Simulation summary

At the r2SCAN level, the Y-Pb compound YPb3 (space group Pm-3m, No. 221) shows a net moment of 0.00 μB/atom.
According to optB86b-vdW, Ge3SiS8 (space group P21/m) has a net moment of 0.00 μB/atom.
At the HSE06 level, Co2MnSb (space group Fm-3m) (on the lattice of Co2MnGa) shows a net moment of 1.51 μB/atom.
At the r2SCAN level, the Ir-Cu compound Ir2Cu3 (space group R-3m, No. 166) shows a net moment of 0.00 μB/atom.
At the r2SCAN level, RbCoMnSe3 (space group P21/m) shows a net moment of 0.00 μB/atom.
At the r2SCAN+U+rVV10 level, cesium copper indium chloride (CsCuInCl6) (space group C2, No. 5) shows a net moment of 0.11 μB/atom.
According to HSE06, ZrGe2 (space group P6222) has a net moment of 0.00 μB/atom.
According to r2SCAN, δ-titanium(II) hydride (space group Fm-3m, No. 225) (remark: the magnetic order is undecided) has a net moment of 0.07 μB/atom.
According to PBEsol, manganese zinc carbide (Mn3Zn3C) (space group Pbcm, No. 57) has a net moment of 0.00 μB/atom.
According to PBEsol, Ni (nickel) (space group R-3m, No. 166) has a net moment of 0.64 μB/atom. As measured, Ni (fcc, Fm-3m) has a saturation moment per atom of 0.606 μB (0 K).
At the r2SCAN level, lithium strontium vanadium fluoride (LiSrVF6) (space group P-31c, No. 163) (remark: the magnetic order is undecided) shows a net moment of 0.22 μB/atom.
At the r2SCAN level, Y2Sc2CBi2 (space group I4/mmm) shows a net moment of 0.21 μB/atom.
According to HSEsol, Ag2InGaTe4 (space group I-4) has a net moment of 0.00 μB/atom.
According to r2SCAN, a (100)-oriented surface of Ta-Co-Ga compound TaCo4Ga3 (space group I4/mmm, No. 139) (4.1 Å film) has a net moment of 0.50 μB/atom.
According to r2SCAN, manganese phosphide (MnP3) (space group Pnma, No. 62) has a net moment of 0.00 μB/atom.
At the r2SCAN level, sodium lead ruthenium oxide (Na2PbRu3O8) (space group R3m, No. 160) shows a net moment of 0.00 μB/atom.